Computed values

## Sr2ClF3 [P-3m1]
DFT (r2SCAN) results
unit cell volume (Z = 1): 104.8 Å³

## monoclinic Y₂CuB₄O₁₀ [P2₁/c, #14]
DFT (r2SCAN) results
unit cell volume: 309.1 Å³
number of formula units Z: 2

## orthorhombic HfVZnGa [F222, #22]
HISS results
unit cell volume: 252.8 Å³
number of atoms in the cell: 16

## orthorhombic CaTiO₃
rigid-ion Morse (force field) results
volume of the unit cell (Z = 4): 224.7 Å³
volume per atom: 11.23 Å³

## tetragonal CuAgTlAlS₄ [I4̄, #82]
MACE-MPA-0+D3(BJ) (machine-learned potential) results
volume of the unit cell: 340.4 Å³
number of atoms in the cell: 16

## Sc3Rh2 [P-3m1]
DFT-PBEsol results
unit cell volume (5 atoms): 95.16 Å³

## BiHgF3 [R3m]
optB86b-vdW results
conventional cell volume (hexagonal axes): 287.1 Å³
number of atoms in the cell: 15

## tetragonal LiMg₂AlV₄O₈ [I4/mmm, #139]
r2SCAN+U results
conventional cell volume: 306.6 Å³
number of formula units Z: 2

## tetragonal Sc₂MoO₆ [P4₂/mnm, #136]
MACE-MPA-0 (machine-learned potential) results
unit cell volume: 218.1 Å³
number of atoms in the cell: 18

## PbInN [P4/nmm]
DFT (r2SCAN) results
unit cell volume: 123.3 Å³
number of atoms in the cell: 6
volume per atom: 20.56 Å³

## triclinic Bi₅CoFe₄O₁₅ [P1, #1]
r2SCAN+U results
volume of the conventional unit cell: 337.8 Å³
number of atoms in the cell: 25
volume per atom: 13.51 Å³

## tetragonal Pb₄Al₂TaNbO₁₂ [I4/mmm, #139]
DFT-PBEsol results
unit cell volume (40 atoms): 485.6 Å³
volume per atom: 12.14 Å³

## Bi2Ge2Te5 [P-3m1]
r2SCAN+D4 results
conventional cell volume: 292.9 Å³
number of formula units Z: 1

## hexagonal Nb₁₂Al₄SiC₆P [P6̄, #174]
DFT (r2SCAN) results
unit-cell volume (24 atoms): 342.5 Å³
volume per atom: 14.27 Å³

## tetragonal LaAu₂Ge₂ [I4/mmm, #139]
DFT-PBEsol results
unit-cell volume: 203.7 Å³
number of atoms in the cell: 10

## TiN
DFT (LDA) results
conventional cell volume: 72.88 Å³
number of formula units Z: 4

## tetragonal CuAuSn [I4/mmm, #139]
DFT (r2SCAN) results
cell volume: 216.7 Å³
number of atoms in the cell: 12

## hexagonal InTe [P6₃/mmc, #194]
r2SCAN+rVV10 results
unit-cell volume: 287.3 Å³
number of atoms in the cell: 8

## CdTeO3 [Pbca]
DFT (r2SCAN) results
unit-cell volume (80 atoms): 1208 Å³

## hexagonal Ni₂MnSe₃ [P6̄m2, #187]
r2SCAN+rVV10 results
conventional cell volume (Z = 2): 204.0 Å³

## tetragonal YNi₂Ge₂ [P4/nmm, #129]
DFT-PBEsol results
unit cell volume: 154.8 Å³
number of atoms in the cell: 10

## trigonal RbCuAlF₆ [P312, #149]
DFT-PBEsol results
volume of the unit cell (Z = 1): 139.9 Å³
volume per atom: 15.55 Å³

## rhombohedral Hf₄Cr₃C₂N₅ [R3m, #160]
SevenNet-0 (machine-learned potential) results
unit cell volume (hexagonal axes): 446.5 Å³
number of formula units Z: 3
volume per atom: 10.63 Å³

## orthorhombic Rb₅Co₂O₇ [Cmce, #64]
r2SCAN+U results
unit cell volume: 1131 Å³
number of formula units Z: 4

## orthorhombic CdSiAsP [I2₁2₁2₁, #24]
r2SCAN+rVV10 results
conventional cell volume: 357.0 Å³
number of atoms in the cell: 16
volume per atom: 22.31 Å³

## tetragonal SrAg₂AuGa₄ [I4/mmm, #139]
DFT-PBEsol results
unit cell volume (32 atoms): 652.7 Å³
volume per atom: 20.40 Å³

## hexagonal Cs₃K₃FeO₄ [P6₃mc, #186]
PBE+U results
unit cell volume: 644.4 Å³
number of atoms in the cell: 22

## orthorhombic CePt [Cmcm, #63]
vdW-DF-cx results
volume of the unit cell: 181.6 Å³
number of atoms in the cell: 8

## BaMnSnSe4 [Fdd2]
r2SCAN+rVV10 results
unit cell volume (Z = 32): 6819 Å³

## rhombohedral BeZn₄SSe₄ [R3m, #160]
DFT (r2SCAN) results
unit-cell volume (hexagonal axes): 629.7 Å³
number of atoms in the cell: 30

## wurtzite ZnTe
PET-MAD-S 1.6 (machine-learned potential) results
unit cell volume (Z = 2): 114.1 Å³
volume per atom: 28.52 Å³

## monoclinic Ca₂PdAuAl₂Ge₂ [Pm, #6]
DFT-PBEsol results
volume of the unit cell (Z = 1): 167.1 Å³
volume per atom: 20.89 Å³